Calculations on PbSnF6 in P1 (no spin) with r2SCAN yield a formation energy of -2.7 eV/atom. Calculations on the Ta-W-Al compound TaWAl$_{4}$ in P4/mmm with r2SCAN yield a lowest optical phonon at the zone centre (negative if imaginary) of 109.1 cm⁻¹. Calculations on the Ti-W-Mo-Al compound TiWMoAl in F-43m with AM05 yield a lowest optical phonon at the zone centre (negative if imaginary) of 133.6 cm⁻¹. With r2SCAN, we obtain for the Hf-Be compound HfBe$_{2}$ in P6/mmm a share of sunlight that a flat surface absorbs of 40 %, a plasmonic quality −ε1/ε2 at 800 nm of 0.58, a reflectance at 800 nm of 70 % and a transmittance of daylight through a film 10 nm thick of 39 %. With r2SCAN, we obtain for Sr2N in R-3m a resistivity times mean free path, ρλ (in the basal plane) of 26.10 10⁻¹⁶ Ω m² and a resistivity times mean free path, ρλ (along c) of 277.9 10⁻¹⁶ Ω m². With r2SCAN, we obtain for the Ti-Pt-Al compound TiPtAl in P6$_{3}$/mmc a share of sunlight that a flat surface absorbs of 39 %, a plasmonic quality −ε1/ε2 at 633 nm of 0.27, a reflectance at 633 nm of 56 %, a transmittance of daylight through a film 10 nm thick of 30 %, a contrast of the reflectance between polarisations at 633 nm of 18 points and a ratio of the second-greatest to the greatest of the three principal plasma energies of 0.50. Calculations on CoNi$_{3}$Si$_{8}$ (cobalt nickel silicide) in Pm-3m with PBE yield a volume of 13 Å³/atom. With PBE, we obtain for Pt3Be2Pb in P6/mmm a volume of 16 Å³/atom. With HSE06, we obtain for NaZn$_{2}$InSe$_{4}$ (sodium zinc indium selenide) in R-3m a calculated least direct gap of 2.20 eV. With r2SCAN, we obtain for CaPb$_{2}$S$_{3}$ (calcium lead sulfide) in P-3m1 a calculated band gap of 1.5 eV. With PBEsol+DMFT at 600 K with a fixed double counting, we obtain for ZrMnP (zirconium manganese phosphide) in Pnma (double counting: fixed, kelvin: 600) a magnetic ions' share of the states at the poorer edge of the gap by DMFT, taken as 0 if there is no gap or a wide band sets it of 0.0 %. With r2SCAN, we obtain for Li$_{3}$AgF$_{5}$ (lithium silver fluoride) in R-3c a volume of 10 Å³/atom.